We ran Boltzmann equation in PBEsol on 3C-SiC (space group F-43m) (temperature: 300) and found that its mean lattice thermal conductivity at 300 K by the Boltzmann equation in PBEsol is 477.27 W/(m K), its lattice thermal conductivity in its worst direction at 300 K by the Boltzmann equation in PBEsol is 477.27 W/(m K), its ratio of the best direction's lattice thermal conductivity to the worst's at 300 K by the Boltzmann equation in PBEsol is 1.00, its mean width of the phonons, as a share of their frequency, at 300 K by the Boltzmann equation in PBEsol is 0.1 % and its share of the lattice thermal conductivity that is tunnelling between modes at 300 K by the Boltzmann equation in PBEsol is 1 %. In experiments on it, the thermal conductivity is 490 W/(m K) (β).